Calculated properties

| Formula | Symmetry | Theory | Optical dielectric constant (real part, 633 nm) | Optical dielectric constant (imaginary part, 633 nm) |
|---|---|---|---|---|
| Pd₉Al₂Sb | P4/mmm | r²SCAN | -6.2 | 30 |